First-principles data

r2SCAN+U run on CoSb2O6 [P321] finished: effective density of valence states at 300 K = 7.1e+20 per cm³, distance to the next valence band of its spin = 0.00 eV, distance to the valence top of the other spin = 0.06 eV
r2SCAN with the coupling to phonons run on Be3TiN3 [P63/mmc], spin-orbit: if heavy finished: Sommerfeld coefficient γ in r2SCAN, with any correction for spin-orbit coupling = 4.47 mJ/(mol K²)
derived from a search for surface states (r2SCAN+rVV10) run on CuAlTe2 [Pna21] (remark: may differ on a face or cut of like energy) finished: share of the crystal's semilocal gap that the face keeps = 75 %
HSE06 run on Ca2Fe2O5 [Fmmm] finished: calculated least direct gap = 3.19 eV